{"formula": "orthorhombic CaPbSn2O6", "sg": "Pmm2, orthorhombic", "xc": "MACE-MPA-0 (machine-learned potential)", "unit cell volume [Å³]": 139.8, "number of formula units Z": 1, "volume per atom [Å³]": 13.98}